Simulation summary

Task: estimate the r²SCAN result for Zn16AgCa2 (space group No. 160) (remark: metallic, and in good metals electrons carry most of the heat).
Answer: ratio of bulk modulus to shear modulus 1.91, longitudinal acoustic velocity 4.50 km s⁻¹, transverse acoustic velocity 2.50 km s⁻¹, average sound speed v_avg 2.79 km s⁻¹, Debye temperature T_D 329 K and theoretical minimum κ_L 0.83 W/mK